Simulation summary

r2SCAN+rVV10 shifted to the HSE06 gap run on orthorhombic RbCuPaS3 (space group Cmcm, no. 63) finished: computed absorption threshold measured from the band-gap energy = 0.05 eV, absorption coefficient at 589 nm from direct transitions = 1.5 per μm, ideal solar conversion efficiency of a 0.5 micron thick PV cell without phonon-assisted absorption = 18.7 %
r2SCAN shifted to the HSE06 gap run on AgVWO6 (space group P-31c) finished: computed absorption threshold measured from the band-gap energy = 0.18 eV, energy at which direct absorption first reaches 10 per micrometre = 2.05 eV, absorption coefficient at 589 nm from direct transitions = 13 per μm, ideal solar conversion efficiency of a 0.5 micron thick PV cell without phonon-assisted absorption = 25.0 %
r2SCAN+rVV10 shifted to the HSE06 gap run on CaLaPS (space group R3m) finished: computed absorption threshold measured from the band-gap energy = 0.38 eV, energy at which direct absorption first reaches 10 per micrometre = 2.10 eV, absorption coefficient at 589 nm from direct transitions = 10 per μm, ideal solar conversion efficiency of a 0.5 micron thick PV cell without phonon-assisted absorption = 19.5 %
r2SCAN+rVV10 shifted to the HSE06 gap run on Ag2HgSCl2 (space group Cmc21) finished: computed absorption threshold measured from the band-gap energy = 0.52 eV, energy at which direct absorption first reaches 10 per micrometre = 3.86 eV, absorption coefficient at 589 nm from direct transitions = 0.00 per μm, ideal solar conversion efficiency of a 0.5 micron thick PV cell without phonon-assisted absorption = 3.5 %
r2SCAN shifted to the HSE06 gap run on hexagonal Li3As (space group P63/mmc, no. 194) finished: computed absorption threshold measured from the band-gap energy = 1.42 eV, energy at which direct absorption first reaches 10 per micrometre = 2.80 eV, absorption coefficient at 589 nm from direct transitions = 0.00 per μm, ideal solar conversion efficiency of a 0.5 micron thick PV cell without phonon-assisted absorption = 4.1 %
r2SCAN shifted to the HSE06 gap + spin-orbit coupling run on monoclinic Rb3YSc2Te6 (space group C2/m, no. 12) finished: computed absorption threshold measured from the band-gap energy = 0.71 eV, energy at which direct absorption first reaches 10 per micrometre = 2.52 eV, absorption coefficient at 589 nm from direct transitions = 0.00 per μm, ideal solar conversion efficiency of a 0.5 micron thick PV cell without phonon-assisted absorption = 11.4 %
r2SCAN+rVV10 shifted to the HSE06 gap run on monoclinic CsTc3Se4Br2 (space group P21/c, no. 14) finished: computed absorption threshold measured from the band-gap energy = 0.18 eV, energy at which direct absorption first reaches 10 per micrometre = 1.98 eV, absorption coefficient at 589 nm from direct transitions = 4.4 per μm, ideal solar conversion efficiency of a 0.5 micron thick PV cell without phonon-assisted absorption = 23.8 %
r2SCAN shifted to the HSE06 gap run on orthorhombic AgSnSbS4 (space group Imma, no. 74) finished: computed absorption threshold measured from the band-gap energy = 1.12 eV, energy at which direct absorption first reaches 10 per micrometre = 1.73 eV, absorption coefficient at 589 nm from direct transitions = 7.4 per μm, ideal solar conversion efficiency of a 0.5 micron thick PV cell without phonon-assisted absorption = 4.1 %
r2SCAN shifted to the HSE06 gap run on monoclinic Na2MnSc2S6 (space group C2/m, no. 12) finished: computed absorption threshold measured from the band-gap energy = 0.27 eV, energy at which direct absorption first reaches 10 per micrometre = 2.16 eV, absorption coefficient at 589 nm from direct transitions = 7.3 per μm, ideal solar conversion efficiency of a 0.5 micron thick PV cell without phonon-assisted absorption = 24.4 %
r2SCAN+rVV10 shifted to the HSE06 gap run on triclinic C24H26N2O2Si2 (space group P-1, no. 2) finished: computed absorption threshold measured from the band-gap energy = 0.21 eV, energy at which direct absorption first reaches 10 per micrometre = 3.36 eV, absorption coefficient at 589 nm from direct transitions = 0.00 per μm
r2SCAN+U shifted to the HSE06 gap run on Cu3MnV4O14 (space group P1) finished: computed absorption threshold measured from the band-gap energy = 0.00 eV, energy at which direct absorption first reaches 10 per micrometre = 2.12 eV, absorption coefficient at 589 nm from direct transitions = 0.00 per μm, ideal solar conversion efficiency of a 0.5 micron thick PV cell without phonon-assisted absorption = 15.0 %
r2SCAN shifted to the HSE06 gap run on monoclinic InAl2CrSe6 (space group C2/c, no. 15) finished: computed absorption threshold measured from the band-gap energy = 0.13 eV, energy at which direct absorption first reaches 10 per micrometre = 2.38 eV, absorption coefficient at 589 nm from direct transitions = 7.1 per μm, ideal solar conversion efficiency of a 0.5 micron thick PV cell without phonon-assisted absorption = 26.2 %
r2SCAN shifted to the HSE06 gap run on monoclinic Ag3GeF9 (space group C2/c, no. 15) finished: computed absorption threshold measured from the band-gap energy = 0.05 eV, energy at which direct absorption first reaches 10 per micrometre = 1.12 eV, ideal solar conversion efficiency of a 0.5 micron thick PV cell without phonon-assisted absorption = 30.3 %
r2SCAN+U+rVV10 shifted to the HSE06 gap run on monoclinic GaV2Cl6 (space group C2/m, no. 12) finished: computed absorption threshold measured from the band-gap energy = 0.50 eV, energy at which direct absorption first reaches 10 per micrometre = 1.85 eV, ideal solar conversion efficiency of a 0.5 micron thick PV cell without phonon-assisted absorption = 16.4 %
r2SCAN+rVV10 shifted to the HSE06 gap run on Pb2TeSe (space group R-3m) finished: computed absorption threshold measured from the band-gap energy = 0.27 eV, energy at which direct absorption first reaches 10 per micrometre = 1.74 eV, absorption coefficient at 589 nm from direct transitions = 34 per μm, ideal solar conversion efficiency of a 0.5 micron thick PV cell without phonon-assisted absorption = 25.1 %
r2SCAN+rVV10 shifted to the HSE06 gap run on orthorhombic CsEr2Ag3Te5 (space group Cmcm, no. 63) (remark: 4f levels left out) finished: computed absorption threshold measured from the band-gap energy = 0.45 eV, energy at which direct absorption first reaches 10 per micrometre = 2.57 eV, absorption coefficient at 589 nm from direct transitions = 0.82 per μm, ideal solar conversion efficiency of a 0.5 micron thick PV cell without phonon-assisted absorption = 16.5 %
r2SCAN+rVV10 shifted to the HSE06 gap run on monoclinic KBSe3 (space group Cc, no. 9) finished: computed absorption threshold measured from the band-gap energy = 0.23 eV, energy at which direct absorption first reaches 10 per micrometre = 3.10 eV, absorption coefficient at 589 nm from direct transitions = 0.00 per μm, ideal solar conversion efficiency of a 0.5 micron thick PV cell without phonon-assisted absorption = 10.1 %
r2SCAN+rVV10 shifted to the HSE06 gap run on triclinic C15H13Cl2NOS (space group P-1, no. 2) finished: computed absorption threshold measured from the band-gap energy = 0.07 eV, energy at which direct absorption first reaches 10 per micrometre = 2.45 eV, absorption coefficient at 589 nm from direct transitions = 0.00 per μm, ideal solar conversion efficiency of a 0.5 micron thick PV cell without phonon-assisted absorption = 11.8 %
r2SCAN shifted to the HSE06 gap run on monoclinic ordered AgGaSe0.5S1.5 (space group C2, no. 5) finished: computed absorption threshold measured from the band-gap energy = 0.15 eV, energy at which direct absorption first reaches 10 per micrometre = 3.32 eV, absorption coefficient at 589 nm from direct transitions = 0.72 per μm, ideal solar conversion efficiency of a 0.5 micron thick PV cell without phonon-assisted absorption = 18.3 %
r2SCAN+U shifted to the HSE06 gap run on rhombohedral La2NiCoO6 (space group R-3, no. 148) finished: computed absorption threshold measured from the band-gap energy = 0.65 eV, energy at which direct absorption first reaches 10 per micrometre = 1.96 eV, absorption coefficient at 589 nm from direct transitions = 65 per μm, ideal solar conversion efficiency of a 0.5 micron thick PV cell without phonon-assisted absorption = 14.4 %
r2SCAN+rVV10 shifted to the HSE06 gap run on monoclinic C10H7Cu3I2N2S (space group C2/m, no. 12) finished: computed absorption threshold measured from the band-gap energy = 0.10 eV, energy at which direct absorption first reaches 10 per micrometre = 2.74 eV, absorption coefficient at 589 nm from direct transitions = 0.00 per μm, ideal solar conversion efficiency of a 0.5 micron thick PV cell without phonon-assisted absorption = 11.6 %
r2SCAN+rVV10 shifted to the HSE06 gap run on InSe3 (space group P1) finished: computed absorption threshold measured from the band-gap energy = 0.11 eV, energy at which direct absorption first reaches 10 per micrometre = 2.38 eV, absorption coefficient at 589 nm from direct transitions = 4.2 per μm, ideal solar conversion efficiency of a 0.5 micron thick PV cell without phonon-assisted absorption = 24.0 %
r2SCAN shifted to the HSE06 gap + spin-orbit coupling run on orthorhombic Zr2AtCl5 (space group Amm2, no. 38) finished: computed absorption threshold measured from the band-gap energy = 0.06 eV, energy at which direct absorption first reaches 10 per micrometre = 0.92 eV, ideal solar conversion efficiency of a 0.5 micron thick PV cell without phonon-assisted absorption = 24.9 %
r2SCAN+rVV10 shifted to the HSE06 gap run on orthorhombic AuSbO4 (space group Cmmm, no. 65) finished: computed absorption threshold measured from the band-gap energy = 0.39 eV, energy at which direct absorption first reaches 10 per micrometre = 3.85 eV, absorption coefficient at 589 nm from direct transitions = 0.00 per μm, ideal solar conversion efficiency of a 0.5 micron thick PV cell without phonon-assisted absorption = 4.1 %